First-principles data

crystal; space group; functional; remark; result
hexagonal NiPdSi; P-62m; PET-OMat-S (machine-learned potential); -; "unit-cell volume 114.6 Å³; number of formula units Z 3"
Ni2NbSn; Fm-3m; r2SCAN meta-GGA; -; "volume of the conventional unit cell 232.5 Å³; number of formula units Z 4; volume per atom 14.53 Å³"
tetragonal In3P2Sb; I-4m2; r2SCAN meta-GGA; -; "unit cell volume 343.7 Å³; number of formula units Z 2"
tetragonal gold(I) chloride; I4_1/amd; r2SCAN+rVV10; -; "volume of the unit cell 388.2 Å³; number of formula units Z 8"
Cs2NaAlBr5F; I4mm; r2SCAN+D3(BJ); -; unit cell volume (20 atoms) 584.0 Å³
monoclinic Bi2Sn6AuPd; P2; PET-MAD-S 1.6 (machine-learned potential); -; "unit cell volume (Z = 1) 260.9 Å³; volume per atom 26.09 Å³"
In13N3; P3m1; r2SCAN+rVV10; -; volume of the unit cell (16 atoms) 355.2 Å³
tetragonal Sn4S2SeTe; P4mm; SevenNet-0 (machine-learned potential); -; "conventional cell volume 225.9 Å³; number of formula units Z 1"
Ba4N3F; Pm-3m; r2SCAN-L; -; "cell volume 178.5 Å³; number of formula units Z 1"
monoclinic Fe3Ca8N8; C2/m; r2SCAN meta-GGA; -; "unit cell volume 600.0 Å³; number of atoms in the cell 38"
CoPtGeSi; Pmc21; GGA-PBEsol; -; "cell volume V (8 atoms) 110.5 Å³; volume per atom 13.81 Å³"
rocksalt rubidium iodide; Fm-3m; AM05; -; "cell volume 413.8 Å³; number of formula units Z 4"
monoclinic PbGeSiO6; P2; SCAN; -; "cell volume V (9 atoms) 158.1 Å³; volume per atom 17.57 Å³"
monoclinic HgCd5S6; Pm; MS2; -; "unit cell volume 305.5 Å³; number of atoms in the cell 12"
tetragonal Na2TeCl2Br4; I4/m; HSE06 hybrid DFT; doubtful: it relaxed to a cell whose proportions differ from the given one's by over 8%; "unit-cell volume 584.3 Å³; number of formula units Z 2"
tetragonal In8IrY2; P4/mmm; r2SCAN meta-GGA; -; "cell volume V 258.8 Å³; number of atoms in the cell 11"